First-principles data

Q: What does DFT-PBE give for alpha-HgNa$_3$?
A: The formation energy from the elements is -0.15 eV/atom.
When HgNa3 (phase not stated) is measured, the formation enthalpy is -46.9 kJ/mol.

Q: What does DFT-PBE give for SnCo$_5$Mn$_4$ (R$\bar{3}$m)?
A: The formation energy from the elements is -0.02 eV/atom.

Q: What does DFT-r2SCAN give for RhRu$_2$Mn$_3$Si$_3$ (Amm2)?
A: The formation energy from the elements is -0.60 eV/atom.

Q: What does DFT-r2SCAN give for Zn$_3$RhRuCa (P6/mmm)?
A: The formation energy from the elements is -0.31 eV/atom.